DFT results

| formula | space group | functional | remark | result |
|---|---|---|---|---|
| Co4AlLiSe8 | F-43m | r²SCAN | - | cell volume V (56 atoms) 1046 Å³ |
| ZrVO4 | P-4m2 | PET-OMat-S (machine-learned potential) | - | cell volume V (Z = 1) 63.97 Å³; volume per atom 10.66 Å³ |
| Sn3SbP4 | Pm-3m | r²SCAN | - | cell volume V (Z = 1) 172.1 Å³; volume per atom 21.51 Å³ |
| Bi2SnTe4 | I-4m2 | MACE-MPA-0 (machine-learned potential) | - | cell volume V 499.8 Å³; number of formula units Z 2 |
| rock-salt calcium sulfide | Fm-3m | PBEsol+D3(BJ) | - | cell volume V 173.6 Å³; number of atoms in the cell 8 |
| Mg2BaP2 | P-3m1 | r2SCAN+rVV10 | - | cell volume V (Z = 1) 124.2 Å³ |
| CuTa2 | P21/m | r²SCAN | - | cell volume V (Z = 2) 95.63 Å³ |
| MgZn15V16O48 | P1 | r2SCAN+U | - | cell volume V 864.0 Å³; number of formula units Z 1 |
| Er4Os7Ge6 | Im-3m | r²SCAN | - | cell volume V (34 atoms) 568.8 Å³ |
| TbPd2Si2 | I4/mmm | PBE | - | cell volume V (Z = 2) 172.8 Å³ |
| IrBa2O6 | Fm-3m | HSE06 | - | cell volume V 548.0 Å³; number of formula units Z 4 |
| BiTaPI | P3m1 | PBE+D3(BJ) | - | cell volume V (12 atoms) 289.5 Å³; volume per atom 24.13 Å³ |
| MoLa4SbSe2 | P2/m | HSE06 | - | cell volume V 246.3 Å³; number of atoms in the cell 8; volume per atom 30.79 Å³ |
| PtSn4 | Ccce | HSE12s | - | cell volume V 471.0 Å³; number of atoms in the cell 20; volume per atom 23.55 Å³ |
| SiCl3 | R-3 | vdW-DF2 | - | cell volume V (hexagonal axes, Z = 6) 686.9 Å³ |
| Sb2O5 | P21 | HSE06 | - | cell volume V (42 atoms) 525.8 Å³ |
| Sr2BeAs2 | Cmc21 | HSE12s | - | cell volume V (20 atoms) 532.9 Å³ |
| Ga6PdCe | P4/mmm | r²SCAN | doubtful | cell volume V (8 atoms) 148.9 Å³ |
| PdAl3 | P21/m | r²SCAN | - | cell volume V (8 atoms) 125.0 Å³ |
| Cd2HgS2Se | I4mm | MACE-MPA-0 (machine-learned potential) | - | cell volume V 266.8 Å³; number of formula units Z 2; volume per atom 22.23 Å³ |
| Ga2CoMnKP | P4/nmm | r²SCAN | - | cell volume V 247.4 Å³; number of formula units Z 2; volume per atom 20.62 Å³ |
| RhPt2MgO6 | Cmmm | r²SCAN | - | cell volume V (20 atoms) 221.8 Å³ |
| WTiHfN3 | P3m1 | PW91 | - | cell volume V (Z = 1) 63.12 Å³ |
| NiK4O4 | P-1 | r²SCAN | - | cell volume V 327.8 Å³; number of atoms in the cell 18; volume per atom 18.21 Å³ |